First-principles data

LDA run on Cu2Cd2Ca3As4 in P-3m1 finished: volume of the conventional unit cell = 225.0 Å³, number of formula units Z = 1
HISS run on Ga4NPAs2 in Amm2 finished: volume of the conventional unit cell (Z = 2) = 298.3 Å³
r2SCAN run on Ti3Ni2Rh in P4/mmm finished: volume of the conventional unit cell = 83.46 Å³, number of atoms in the cell = 6
LDA run on Heusler AlAu2Sc finished: volume of the conventional unit cell (Z = 4) = 268.2 Å³, volume per atom = 16.76 Å³
r2SCAN+rVV10 run on Cs3Rb3Au2(N3)4 in C2/m finished: volume of the conventional unit cell = 880.4 Å³, number of formula units Z = 2
r2SCAN run on AuLaO3 in Pbcm finished: volume of the conventional unit cell (Z = 4) = 302.6 Å³
PBEsol run on CaSrAsBr in R3m finished: volume of the conventional unit cell (hexagonal axes) = 356.6 Å³, number of atoms in the cell = 12, volume per atom = 29.72 Å³
PET-OMAD-S (machine-learned potential) run on In3CdBa in I4mm finished: volume of the conventional unit cell (10 atoms) = 283.7 Å³
r2SCAN run on Tl2Rb2PoO6 in C2/m finished: volume of the conventional unit cell = 409.9 Å³, number of formula units Z = 2
r2SCAN run on Sr4SbAsO in P4/nmm finished: volume of the conventional unit cell = 408.2 Å³, number of atoms in the cell = 14
r2SCAN run on CrBeF3 in Pm-3m finished: volume of the conventional unit cell = 46.55 Å³, number of atoms in the cell = 5
PET-MAD-S 1.6 (machine-learned potential) run on Cu6Ag in R-3 finished: volume of the conventional unit cell (hexagonal axes) = 259.4 Å³, number of formula units Z = 3
PBEsol run on Al2Mn2Y in I4/mmm (remark: not the ground state) finished: volume of the conventional unit cell = 172.7 Å³, number of atoms in the cell = 10
PET-MAD-S 1.6 (machine-learned potential) run on YHfP2 in R-3m finished: volume of the conventional unit cell (hexagonal axes) = 240.8 Å³, number of atoms in the cell = 12
r2SCAN run on RhRu3 in P6_3/mmc finished: volume of the conventional unit cell (Z = 2) = 108.7 Å³, volume per atom = 13.59 Å³
LDA run on ordered InP0.25As0.75 in P-43m finished: volume of the conventional unit cell (8 atoms) = 217.2 Å³, volume per atom = 27.15 Å³
r2SCAN+rVV10 run on WMg3P4 in Pca2_1 finished: volume of the conventional unit cell = 553.0 Å³, number of formula units Z = 4
r2SCAN+D3(BJ) run on AlGaBN3 in Cm finished: volume of the conventional unit cell = 222.0 Å³, number of atoms in the cell = 24
r2SCAN+SOC run on ZnCu3Sc2 in P-3m1 finished: volume of the conventional unit cell (Z = 1) = 92.18 Å³, volume per atom = 15.36 Å³
LDA run on sphalerite zinc selenide finished: volume of the conventional unit cell (8 atoms) = 171.9 Å³, volume per atom = 21.48 Å³
r2SCAN run on B4P3As in I-42m finished: volume of the conventional unit cell (16 atoms) = 193.9 Å³
PBEsol run on MnCd2SeTe2 in Imm2 finished: volume of the conventional unit cell = 368.4 Å³, number of atoms in the cell = 12, volume per atom = 30.70 Å³
r2SCAN run on Mg4TeO7 in R3 finished: volume of the conventional unit cell (hexagonal axes, Z = 3) = 439.6 Å³
PBEsol run on Mg2Ag2Sr3P4 in P-3m1 finished: volume of the conventional unit cell (Z = 1) = 249.3 Å³, volume per atom = 22.66 Å³